Calculated properties

1. CeCu2Cl6 (R3, rhombohedral): r²SCAN+rVV10 calculated band gap 0.61 eV